## Y2PdGeSi in C2/m
r2SCAN results
C44: 66.8 GPa
C55: 62.6 GPa
C66: 70.0 GPa
C15: -1.7 GPa
C25: 4.4 GPa
C35: 7.1 GPa

## Ti4AgGa7Al4 in Immm, (1 1 1) slab
r2SCAN results
surface energy per unit area: 1.01 J/m2

## SbO2F in Cc, native F interstitial
r2SCAN with HSE06 band edges results
remark: further charges may be stable
luminescence band width at room temperature for capture of a hole by the defect with charge -1: 0.53 eV

## CaSc2O4 in Pnma, (3 0 2) slab
r2SCAN+rVV10 results
surface energy per unit area: 1.60 J/m2